Computed values

Task: estimate the r²SCAN+rVV10 result for mercury indium gallium selenide (HgInGaSe4) [I-4].
Answer: average volume of mercury atoms by Bader partitioning 26.1 Å^3, average volume of indium atoms by Bader partitioning 20.8 Å^3, average volume of gallium atoms by Bader partitioning 14.6 Å^3 and average volume of selenium atoms by Bader partitioning 31.4 Å^3

Q: What does r2SCAN give for platinum aluminum germanide (Pt6AlGe) [I-42m]?
A: The NN Pt–Ge separation is 2.48 Å and the NN Pt–Al separation is 2.54 Å.

Task: estimate the r2SCAN result for a (100) slab of yttrium aluminum carbide (Y5Al3C4) [P4/mbm] (terminated by Y over Al).
Answer: Y surface-atom displacement along the outward normal, referenced to the slab center -0.17 Å

Q: What does PET-OMat-S (machine-learned potential) give for Sr3BSbO3 [P6_3/mmc] (remark: without LO-TO splitting)?
A: The maximum zone-center phonon frequency (no LO-TO splitting) is 1185 cm^-1.

Task: estimate the r2SCAN result for BaSiO3 [R-3m] (-3% uniaxial strain along [1-100]).
Answer: lowest zone-center optical phonon frequency (negative if imaginary) 112.3 cm^-1, ⟨ε_∞⟩ 3.676 and orientationally averaged refractive index in the long-wavelength limit 1.917
As measured, unstrained BaSiO3 (P212121) has a refractive index of 1.67.

Task: estimate the HSE06 result for a (11-1) slab of TiGe2O6 [C2/c] (terminated by O over Ge, from the bulk band edges).
Answer: conduction band minimum below the vacuum level 4.29 eV

Task: estimate the r²SCAN+rVV10 with HSE06 band edges result for the HfN(100)/1L BiOBr contact (remark: this method failed a lab check: a barrier's change between two contacts, against spectra).
Answer: p-type Schottky barrier 3.998 eV

Task: estimate the HSE06 result for the (110) surface of Sc2Si9B36C [Cm] (ending in SiB2 over 2 B, from the bulk band edges).
Answer: conduction band minimum below the vacuum level 4.50 eV

Q: What does LAK give for lutetium silver selenide (LuAgSe2) [P2/m] (remark: doubtful: it includes the strain energy of another functional's geometry)?
A: The enthalpy of formation is -1.31 eV per atom.

Q: What does r2SCAN give for SrCu2In3 [Cmcm]?
A: The zz component of the Sr electric-field-gradient tensor in its principal axis system is 2.33 ×10²¹ V/m², the electric field gradient asymmetry η at the strontium nucleus is 0.42, the unsigned quadrupole coupling constant (QCC) of Sr is 17.2 MHz, the highest Sr NQR frequency is 2.82 MHz, the zz component of the Cu electric-field-gradient tensor in its principal axis system is -1.45 ×10²¹ V/m² and the electric field gradient asymmetry η at the copper nucleus is 0.41.

Q: What does r2SCAN give for osarsite (OsAsS)?
A: The net magnetic moment μ is 0.00 μB per atom.

Task: estimate the HSE06 result for barium molybdenum fluoride (BaMoF5) [C2/c].
Answer: calculated E_g (direct) 3.79 eV

Task: estimate the r2SCAN result for indium tin sulfide (In2SnS) [I-42d] (ε_biax = +0.75% in the (001) plane).
Answer: lowest zone-center optical phonon frequency (negative if imaginary) 43.00 cm^-1

Q: What does r²SCAN+rVV10 with HSE06 band edges give for SiO2(01-11) [P3_221]/Bi12GeO20(100) [I23]?
A: The E_v(film) - E_v(substrate) is -1.37 eV.

Q: What does HSE06 give for KAcMnWO6 [Pc]?
A: The net magnetic moment μ is 0.00 μB per atom.

Task: estimate the PBEsol result for manganese iron boride (MnFe3B4) [Pmm2].
Answer: enthalpy of formation -0.48 eV per atom

Task: estimate the r2SCAN result for intermetallic IrZnIn [Imma].
Answer: stiffness coefficient c44 98.5 GPa, stiffness coefficient c55 64.4 GPa and stiffness coefficient c66 66.5 GPa

Q: What does HSE06 give for cobalt bismuth sulfide (CoBiS) [Pmn2_1] (ε_biax = +2.25% in the (010) plane) (remark: without LO-TO splitting)?
A: The maximum zone-center phonon frequency (no LO-TO splitting) is 328 cm^-1.

Q: What does HSE06 give for a vanadium-for-Pd substitution in Pd3P2S8 [P-3m1]?
A: The E(+1/0) - E_VBM is 1.27 eV and the E_CBM - E(+1/0) is 1.33 eV.

Task: estimate the r2SCAN result for intermetallic Ta2W3Ga [Cmmm] (fixed Ta2W3Sn cell).
Answer: mean nearest-neighbor separation 2.794 Å and average Ga-site bond length (14 nearest neighbors) 2.992 Å

Q: What does r2SCAN give for intermetallic Y3PdIn2Al3 [P-62m]?
A: The Y-4d N(E_F) per eV per Y atom is 0.47, the Pd-4d N(E_F) per eV per Pd atom is 0.099, the In-5s N(E_F) per eV per In atom is 0.010, the In-5p N(E_F) per eV per In atom is 0.14 and the Al-3p N(E_F) per eV per Al atom is 0.17.

Q: What does r2SCAN give for DyPtF7 [P21/c]?
A: The ⟨q_Bader⟩(Dy) is 2.43 e, the ⟨q_Bader⟩(Pt) is 2.11 e and the ⟨q_Bader⟩(F) is -0.65 e.

Task: estimate the r2SCAN result for Sr2MgHfS5 [Cmc21].
Answer: m_e* 0.58 m_e

Task: estimate the r2SCAN result for barium platinum vanadium oxide (BaPtV2O8) [P-3] (T = 300 K).
Answer: frequency ω at which the normalized cumulative κ_L reaches 50% 49 cm^-1 and frequency ω at which the normalized cumulative κ_L reaches 90% 312 cm^-1

Q: What does r²SCAN+rVV10 give for KBaAsS3 [P2_1/c]?
A: The m_e* is 1.90 m_e.

Q: What does evGW@r²SCAN give for calcium nitride (Ca3N2) [P-3m1] (ε_biax = -2.4% in the (10-10) plane)?
A: The calculated minimum direct band gap is 3.393 eV.
Measurements on unstrained Ca3N2 (α, anti-bixbyite, Ia-3) find a band gap of 1.55 eV.

Q: What does HLE16 give for Na2SrMnP2O8 [P-3m1]?
A: The maximum site-projected spin moment is 4.695 μ_B.

Q: What does r2SCAN give for tin-119 Mössbauer spectra of Chevrel-phase SnMo6S8?
A: The chemical isomer shift of tin relative to SnO2 or CaSnO3 is 3.92 mm/s, the Mössbauer quadrupole splitting of tin is 1.02 mm/s, the zz component of the Sn electric-field-gradient tensor in its principal axis system is -12.3 ×10²¹ V/m² and the electric field gradient asymmetry η at the tin nucleus is 0.00.

Task: estimate the r2SCAN result for K3Tm(PO4)2 [P21/m] (at 300 K).
Answer: intragranular κ_lat along the a axis (grain size 100 nm) 0.86 W/(m·K), phonon thermal conductivity in the b direction inside one 100 nm grain 1.4 W/(m·K) and lattice thermal conductivity κ_L of an individual 100 nm crystallite along the c axis 1.3 W/(m·K)

Q: What does HISS give for InBPSb [R3m]?
A: The mean atomic volume is 21.1 Å^3/atom.

Q: What does r2SCAN give for Fe2Al [I41/amd]?
A: The average volume of iron atoms by Bader partitioning is 14.4 Å^3 and the average volume of aluminum atoms by Bader partitioning is 8.5 Å^3.

Q: What does r2SCAN give for YMgPt2Al2 [P-3m1]?
A: The Fermi-level density of states g(E_F) in the presence of SOC is 0.47 per eV per atom and the cohesive energy including spin-orbit coupling is 4.91 eV per atom.